DFT results

hexagonal SrAgP in P6_3/mmc
functional: DFT (r2SCAN)
cell volume V (Z = 2): 139.9 Å³

WFe in Cmmm
functional: DFT-PBEsol
volume of the conventional unit cell (Z = 2): 53.65 Å³

orthorhombic Rb3MgInSn3 in P2_12_12_1
functional: HSEsol
unit cell volume (Z = 4): 1305 Å³

B3GaP4 in P3m1
functional: DFT (LDA)
unit cell volume (8 atoms): 105.2 Å³

orthorhombic In4AlP3Sb2 in Imm2
functional: hybrid DFT (HSE06)
unit cell volume: 559.4 Å³
number of formula units Z: 2
volume per atom: 27.97 Å³

tetragonal Ta5Ru in P4/mmm
functional: DFT (r2SCAN)
unit cell volume (Z = 1): 103.1 Å³

tetragonal AgH4WNSe4 in I-4
functional: rev-vdW-DF2
cell volume V: 400.5 Å³
number of atoms in the cell: 22

monoclinic CdZnO2 in C2/m
functional: DFT-PBEsol
volume of the conventional unit cell: 90.72 Å³
number of formula units Z: 2
volume per atom: 11.34 Å³

orthorhombic MnPtNi2 in Pmm2
functional: DFT-PBEsol
unit cell volume (4 atoms): 49.27 Å³

tetragonal WMo2Cr in P4mm
functional: r2SCAN+rVV10
unit cell volume: 58.37 Å³
number of formula units Z: 1

FrTl(SO4)2 in R-3
functional: DFT (r2SCAN)
unit-cell volume (hexagonal axes): 601.9 Å³
number of atoms in the cell: 36

monoclinic ScNb2Pt6Ni3 in C2/m
functional: DFT (r2SCAN)
conventional cell volume (Z = 2): 350.8 Å³

monoclinic NbV3O8 in P2/m
functional: PET-OMat-S (machine-learned potential)
unit cell volume: 132.5 Å³
number of atoms in the cell: 12

rhombohedral Sn2SSe in R-3m
functional: PET-MAD-S 1.6 (machine-learned potential)
unit cell volume (hexagonal axes): 312.5 Å³
number of atoms in the cell: 12
volume per atom: 26.04 Å³

CdFe4V2O12 in P63/mmc
functional: r2SCAN+U
unit cell volume (38 atoms): 465.1 Å³

PdIn in C2/m
functional: SCAN+rVV10
conventional cell volume: 366.0 Å³
number of formula units Z: 10

orthorhombic Sn3PbSe2Te2 in Fmm2
functional: hybrid DFT (HSE06)
cell volume (32 atoms): 998.8 Å³

tetragonal LiAgB2S4 in I-4
functional: DFT-PBEsol
volume of the unit cell (Z = 2): 242.7 Å³

AgPdF6 in P-1
functional: DFT-PBE
unit cell volume (Z = 2): 233.8 Å³

Ni3AgCu2Al8 in Pm
functional: hybrid DFT (HSE06)
cell volume V (Z = 1): 193.8 Å³
volume per atom: 13.85 Å³

tetragonal Ta5ZnGe2 in I4/mcm
functional: DFT (r2SCAN)
cell volume: 529.0 Å³
number of atoms in the cell: 32

NaGa4SiP3 in Cm
functional: DFT (r2SCAN)
conventional cell volume (Z = 4): 724.7 Å³

monoclinic Ta10BiSb in C2/m
functional: DFT (r2SCAN)
cell volume V: 447.8 Å³
number of atoms in the cell: 24
volume per atom: 18.66 Å³

B2 MgAu in Pm-3m
functional: WC
conventional cell volume: 34.94 Å³
number of atoms in the cell: 2

Hf5Nb3In4 in Cm
functional: MACE-MPA-0 (machine-learned potential)
remark: doubtful: it relaxed to a cell whose proportions differ from the given one's by over 8%
unit cell volume: 499.1 Å³
number of atoms in the cell: 24
volume per atom: 20.80 Å³

orthorhombic CuInTeS in I2_12_12_1
functional: r2SCAN+rVV10
volume of the conventional unit cell (Z = 4): 402.4 Å³

trigonal GaAl2B5N8 in P3m1
functional: r2SCAN+D3(BJ)
unit cell volume: 173.5 Å³
number of atoms in the cell: 16
volume per atom: 10.85 Å³

hexagonal BaC2 in P6/mmm
functional: PET-MAD-S 1.6 (machine-learned potential)
unit cell volume (Z = 1): 37.14 Å³

orthorhombic VRh in Cmmm
functional: GAM
volume of the conventional unit cell: 110.0 Å³
number of atoms in the cell: 8

PtPd5 in P-62m
functional: DFT (r2SCAN)
unit cell volume: 90.55 Å³
number of formula units Z: 1

trigonal CoNiCl6 in P-31m
functional: rev-vdW-DF2
conventional cell volume: 169.8 Å³
number of atoms in the cell: 8
volume per atom: 21.22 Å³

trigonal Sn2Mo2S7Se in P3m1
functional: PBE+D3(BJ)
unit cell volume: 237.1 Å³
number of formula units Z: 1
volume per atom: 19.75 Å³